Simulation summary

At the PBEsol+D4 level, CsNaPH (P3m1, No. 156) (1 GPa) (remark: without LO-TO splitting) shows a highest optical phonon frequency at Γ of 2153 cm⁻¹.
At the r2SCAN level, Ti8Zn (I4/mmm) shows a Ti 3d partial density of states at the Fermi level per eV per Ti atom of 0.73 and a Zn 3d partial density of states at the Fermi level per eV per Zn atom of 0.010.
According to r2SCAN, Mg2Cu6P5 (I4/mmm, No. 139) has a DOS at E_F of 0.23 per eV per atom.
According to r²SCAN+U, α-CrPO4 has a magnetization M of 0.00 μB per atom.
At the r²SCAN+rVV10 level, Pd5BiSe2 (I4/mmm, No. 139) shows a DOS at E_F of 0.48 per eV per atom.
At the r2SCAN level, V9Te8 (P1, No. 1) shows a hole effective mass along a direction 7° from [10−1] of 3.6 mₑ, a m_h* (19° from b*) of 5.7 mₑ and a hole effective mass along a direction 13° from [111] of 10 mₑ.
According to r²SCAN+rVV10 with HSE06 band edges, the point defect V_Cu in KCuS (Pnma, No. 62) (Δμ at the growth limit of lowest defect ΔH_f) has a ΔH_f (E_F = E_VBM + E_g/2) of 0.94 eV.
At the r2SCAN level, Na2Ga2O2SeS (Pm) shows a calculated E_g (direct) of 3.00 eV.
According to r2SCAN, NbV2Rh (Ama2) has a Re ε_r at 633 nm wavelength of -12 and an Im(ε) at 633 nm of 44.
According to r²SCAN+rVV10 with HSE06 band edges, Al(111) on MgO(110) (rock salt structure) has an n-SBH of 2.19 eV.
According to r2SCAN, Ag2MgO2 (P-3m1) has a volume per atom of 14.1 Å³/atom.
According to r2SCAN, SmCu2Si2 (I4/mmm, No. 139) has a G of 80.7 GPa, an E of 199 GPa, a transverse contraction ratio of 0.23, a D_calc of 6.92 g cm⁻³, a bulk modulus under hydrostatic loading of 123 GPa and a universal anisotropic index of 0.16.
According to r²SCAN+U, CsK2WF6 (P21/c, No. 14) has a hull distance of 37 meV atom⁻¹ and a D_calc of 4.34 g cm⁻³.
According to r²SCAN+rVV10, Rb4CuAgAs2 (C2/m, No. 12) has an effective electron mass at 12° to the c direction of 0.28 mₑ, an electron mass parallel to the b-axis of 0.54 mₑ and an electron eff. mass (12° off the (100) normal) of 0.65 mₑ.
At the r2SCAN level, VFeNiGa (I-4m2, No. 119) (remark: metallic, and in good metals electrons carry most of the heat) shows a bulk modulus divided by modulus of rigidity of 2.28, a longitudinal wave speed c_L of 6.03 km s⁻¹, a shear wave velocity of 3.17 km s⁻¹, an average sound velocity of 3.54 km s⁻¹, a Debye temp. of 461 K and a glass limit of κ_lat of 1.3 W/m·K.
According to r²SCAN + SOC, SrGaNpO6 (P-31c, No. 163) has a spin splitting of the valence band of 0.00 meV, a spin-splitting parameter α of the valence band of 0.00 eV Å, a conduction-band spin splitting of 0.00 meV and a k-linear conduction-band spin-splitting coefficient of 0.00 eV Å.